First-principles data

At the r2SCAN level, Mg₃ZnGa₁₂ [P4/mmm, tetragonal] (remark: metallic, and in good metals electrons carry most of the heat) shows a ratio of bulk to shear moduli (K/G) of 9.29, a longitudinal speed of sound of 3.44 km s⁻¹, a shear wave velocity of 1.06 km s⁻¹, an average speed of sound of 1.20 km s⁻¹, a Debye characteristic temperature of 138 K and a theoretical minimum κ_L of 0.46 W/(m K).
According to r2SCAN, Ti₄CuGa₅ [P4/m, tetragonal] (remark: metallic, and in good metals electrons carry most of the heat) has a ratio of bulk to shear moduli (K/G) of 1.78, a longitudinal speed of sound of 5.78 km s⁻¹, a shear wave velocity of 3.27 km s⁻¹, an average speed of sound of 3.64 km s⁻¹, a Debye characteristic temperature of 438 K and a theoretical minimum κ_L of 1.1 W/(m K).
According to r2SCAN, VCr₃Ir₄ [I4/mmm, tetragonal] (remark: metallic, and in good metals electrons carry most of the heat) has a ratio of bulk to shear moduli (K/G) of 1.75, a longitudinal speed of sound of 5.34 km s⁻¹, a shear wave velocity of 3.04 km s⁻¹, an average speed of sound of 3.38 km s⁻¹, a Debye characteristic temperature of 420 K and a theoretical minimum κ_L of 1.1 W/(m K).
According to r2SCAN, MgZrN₂ [R3̄m, rhombohedral] has a ratio of bulk to shear moduli (K/G) of 1.42, a longitudinal speed of sound of 8.42 km s⁻¹, a shear wave velocity of 5.07 km s⁻¹, an average speed of sound of 5.61 km s⁻¹, a Debye characteristic temperature of 741 K and a theoretical minimum κ_L of 2.0 W/(m K).
According to r2SCAN, NbNi₆Zn₅ [P2/m, monoclinic] (remark: metallic, and in good metals electrons carry most of the heat) has a ratio of bulk to shear moduli (K/G) of 3.04, a longitudinal speed of sound of 5.32 km s⁻¹, a shear wave velocity of 2.55 km s⁻¹, an average speed of sound of 2.86 km s⁻¹, a Debye characteristic temperature of 372 K and a theoretical minimum κ_L of 1.1 W/(m K).
According to r2SCAN, La₃ZnAl₂ [P3̄m1, trigonal] (remark: metallic, and in good metals electrons carry most of the heat) has a ratio of bulk to shear moduli (K/G) of 1.77, a longitudinal speed of sound of 3.98 km s⁻¹, a shear wave velocity of 2.26 km s⁻¹, an average speed of sound of 2.51 km s⁻¹, a Debye characteristic temperature of 248 K and a theoretical minimum κ_L of 0.52 W/(m K).
According to r2SCAN+U, CaNi₂RuO₆ [R3, rhombohedral] has a ratio of bulk to shear moduli (K/G) of 2.53, a longitudinal speed of sound of 6.57 km s⁻¹, a shear wave velocity of 3.35 km s⁻¹, an average speed of sound of 3.75 km s⁻¹, a Debye characteristic temperature of 504 K and a theoretical minimum κ_L of 1.5 W/(m K).
At the r2SCAN level, MnInAlS₄ [Imma, orthorhombic] shows a ratio of bulk to shear moduli (K/G) of 2.24, a longitudinal speed of sound of 5.94 km s⁻¹, a shear wave velocity of 3.15 km s⁻¹, an average speed of sound of 3.52 km s⁻¹, a Debye characteristic temperature of 384 K and a theoretical minimum κ_L of 0.91 W/(m K).